Simulation summary

A15 V3Ga (space group Pm-3n)
functional: HSE06 hybrid DFT
unit cell volume: 117.3 Å³
number of formula units Z: 2

β-Ba(OH)2
functional: r2SCAN+rVV10
unit cell volume: 486.0 Å³
number of formula units Z: 8

Al2O3 (aluminum oxide) (space group P21/c)
functional: SevenNet-0 (machine-learned potential)
unit cell volume: 196.3 Å³
number of formula units Z: 4
volume per atom: 9.815 Å³

AlNbO4 (aluminum niobium oxide) (space group C2/c)
functional: DFT (PBEsol)
unit cell volume: 225.4 Å³
number of formula units Z: 4
volume per atom: 9.391 Å³

Nb10GaGe (space group C2/m)
functional: PET-MAD-S 1.6 (machine-learned potential)
unit cell volume: 421.5 Å³
number of atoms in the cell: 24

Ca4Bi2N (calcium bismuth nitride) (space group I4/mmm)
functional: DFT (PBE)
unit cell volume: 384.6 Å³
number of atoms in the cell: 14

MoCrS4 (molybdenum chromium sulfide) (space group P-6m2)
functional: DFT-LDA
unit cell volume: 96.11 Å³
number of formula units Z: 1

Mn5Zn (space group Cmmm)
functional: PET-OMat-S (machine-learned potential)
unit cell volume (Z = 2): 142.2 Å³

Zn2TiO4 (zinc titanium oxide) (space group I4/mmm)
functional: rigid-ion Morse (force field)
unit cell volume (14 atoms): 155.7 Å³

SrPtP (strontium platinum phosphide) (space group P213)
functional: r2SCAN meta-GGA
unit cell volume (Z = 4): 261.8 Å³

Pb3CdTe4 (space group R-3m)
functional: HSE06 hybrid DFT
unit cell volume (hexagonal axes): 788.1 Å³
number of formula units Z: 3

Al3GaN4 (aluminum gallium nitride) (space group P-4m2)
functional: PET-OMAD-S (machine-learned potential)
unit cell volume (8 atoms): 85.70 Å³